DFT results

Q: What does DFT (PBEsol) give for Hf3Zr2CrN6 [P2/m] (remark: doubtful)?
A: The magnetic moment is 0.00 μB/formula unit.

Q: What does r²SCAN+rVV10 give for Ag3IBr3Cl [C2/m]?
A: The magnetic moment is 0.00 μB/formula unit.

Q: What does DFT (r2SCAN) give for AgNbSiO5 [Cc]?
A: The magnetic moment is 0.00 μB/formula unit.

Task: estimate the r²SCAN+U result for CaFeO3 [R-3c].
Answer: magnetic moment 4.0 μB/formula unit

Task: estimate the DFT (PBEsol) result for Co5Ir2 [C2/m].
Answer: magnetic moment 4.67 μB/formula unit

Task: estimate the r²SCAN+rVV10 result for KSrVO4 [Pnma].
Answer: magnetic moment 0.00 μB/formula unit

Q: What does DFT (r2SCAN) give for LaCu4Al [Cmmm]?
A: The magnetic moment is 0.00 μB/formula unit.

Q: What does DFT (r2SCAN) give for FeCoIrZn [F-43m]?
A: The magnetic moment is 4.90 μB/formula unit.

Task: estimate the revPBE result for CdFeO2 [P4/mmm] (remark: another spin order may be lower).
Answer: magnetic moment 3.15 μB/formula unit

Task: estimate the DFT (r2SCAN) result for NbW [Imma].
Answer: magnetic moment 0.00 μB/formula unit

Q: What does DFT (PBE) give for L12 Fe3Pt [Pm-3m]?
A: The magnetic moment is 7.98 μB/formula unit.

Task: estimate the HSE03 result for Ti2Cl3I3 [Amm2].
Answer: magnetic moment 0.00 μB/formula unit

Q: What does DFT (PBEsol) give for Rh4Co5Ni [P-6m2] (remark: another spin order may be lower)?
A: The magnetic moment is 10.04 μB/formula unit.

Task: estimate the r²SCAN+rVV10 result for Sr2CuO2I [R-3m].
Answer: magnetic moment 0.00 μB/formula unit

Task: estimate the PW91 result for VWO5 [Amm2] (remark: another spin order may be lower).
Answer: magnetic moment 0.78 μB/formula unit

Q: What does r²SCAN+rVV10 give for Li2PdF6 [P-31m]?
A: The magnetic moment is 0.00 μB/formula unit.

Task: estimate the DFT (r2SCAN) result for Mn2FePtPd2 [P4mm] (remark: not the ground state).
Answer: magnetic moment 12.68 μB/formula unit

Task: estimate the hybrid DFT (HSE06) result for Ti2NiAl3 [P6_3/mmc] (remark: doubtful).
Answer: magnetic moment 3.00 μB/formula unit

Q: What does r²SCAN+rVV10 give for Gd2OSe2 [Pnma]?
A: The magnetic moment is 0.00 μB/formula unit.

Task: estimate the r²SCAN+rVV10 result for Zn3TeS2 [Cc].
Answer: magnetic moment 0.00 μB/formula unit